Simulation summary

r²SCAN run on hexagonal-diamond germanium, biaxially strained by +2.4% in the (0001) plane finished: mean in-plane stress (negative in compression) = 3.757 GPa